- HgCl2 (mercury dichloride) (P-3m1, no. 164): rev-vdW-DF2 M_tot per f.u. 0.00 μ_B
- huttonite (thorium orthosilicate): r2SCAN+rVV10 net moment per formula unit 0.00 μB
- MnCo3PbGa3 (R3, no. 146): PBEsol (remark: another spin order may be lower) magnetic moment 5.08 μB per formula unit
- Ba2CoZn4 (I4/mmm): r2SCAN M_tot per f.u. 0.00 μ_B
- ScCrTcRu (F-43m): r2SCAN total spin moment 0.00 μB/formula unit
- Zn7Ge(SH)12F4 (C2, no. 5): r2SCAN net moment per formula unit 0.00 μB
- CaSbTe (P4/nmm): r2SCAN total magnetic moment 0.00 μB per formula unit
- Y3Sc5O12 (Ia-3d, no. 230): r2SCAN total spin moment per formula unit 0.00 μB